First-principles data

r2SCAN+rVV10 gives In2CoCuSe5 [No. 6] an average volume per atom of 24 A^3/atom. r2SCAN predicts that Ga2Cu4La3 [No. 12] has an electric field gradient V_zz at Ga of 6.22 ×10²¹ V/m², an asymmetry parameter of the electric field gradient at Ga of 0.52, a magnitude of the Ga quadrupole coupling constant of 25.7 MHz and a highest-frequency Ga NQR line of 13.4 MHz. r2SCAN with spin–orbit coupling gives electrons in Sr2As6O11 [P1] a thermoelectric power (TEP) at 600 K with doping of 1e+18 per cubic centimetre of -708 μV/K, a thermoelectric power (TEP) at 600 K with doping of 1e+19 per cubic centimetre of -510 μV/K, a thermoelectric power (TEP) at 600 K with doping of 1e+20 per cubic centimetre of -311 μV/K and a thermoelectric power (TEP) at 600 K with doping of 1e+21 per cubic centimetre of -115 μV/K. r2SCAN gives Hf2CoSrN4 [No. 63] an electron effective mass m* of 1.00 m_0. r2SCAN predicts that IrTlF6 [No. 148] has a net spin moment of 0.2 μB/atom. MN15-L gives antiperovskite Sc3InN [Pm-3m] an average DOS within approximately ±0.2 eV of the Fermi level of 0.470 states/eV per atom. HSE06 gives a (101)-oriented surface of BiCuOSe (bismuth copper oxyselenide) [No. 129] (terminated by Se over CuO, from the bulk band edges) a valence band maximum below the vacuum level of 5.5 eV. r2SCAN with HSE06's shift predicts that amorphous Ge42Se23S35 (at.%) (remark: a learned potential made the glass) has a n at 1550 nm of 2.716. r2SCAN with spin–orbit coupling predicts that electrons in the conduction band of KHTeOF4 [No. 4] has a thermoelectric power (TEP) at 900 K with doping of 1e+18 per cubic centimetre of -714 μV/K, a thermoelectric power (TEP) at 900 K with doping of 1e+19 per cubic centimetre of -515 μV/K, a thermoelectric power (TEP) at 900 K with doping of 1e+20 per cubic centimetre of -319 μV/K and a thermoelectric power (TEP) at 900 K with doping of 1e+21 per cubic centimetre of -136 μV/K. r2SCAN with spin–orbit coupling predicts that electrons in the conduction band of low-temperature monoclinic barium bismuthate [No. 14] (remark: The undoped crystal's own electrons and holes change the coefficient by 10 μV/K or more up to 10¹⁸ per cm³ at 300 K, up to 10¹⁹ at 600 K and up to 10²⁰ at 900 K, and the second set's often at heavier doping and lower temperature too. Those values hang on the gap, and on giving electrons and holes the same relaxation time. r2SCAN usually makes a gap too narrow. HSE06 gives these bands a gap of 0.60 eV) has a thermoelectric power (TEP) at 900 K with doping of 1e+18 per cubic centimetre of -58 μV/K, a thermoelectric power (TEP) at 900 K with doping of 1e+19 per cubic centimetre of -88 μV/K, a thermoelectric power (TEP) at 900 K with doping of 1e+20 per cubic centimetre of -169 μV/K and a thermoelectric power (TEP) at 900 K with doping of 1e+21 per cubic centimetre of -71 μV/K. r2SCAN+rVV10 with HSE06 band edges gives a Sm dopant on an Ag site in AgMg$_{2}$InTe$_{4}$ [I$\bar{4}$2m, No. 121] (remark: further charges may be stable) a number of unpaired electrons outside 4f shells in charge state +2 of 0.00, a number of unpaired electrons outside 4f shells in charge state +1 of 1 and a number of unpaired electrons outside 4f shells in charge state 0 of 0.00. r2SCAN+D3 predicts that BaH2 (barium hydride) [No. 62] has a ΔE_f of -0.7 eV/atom. When BaH2 (Pnma) is measured, the formation enthalpy is -179 kJ/mol (298 K).